First-principles data

Task: estimate the DFT-r2SCAN result for Y2Rh2Sn [P4/mbm].
Answer: calculated E_gap 0.00 eV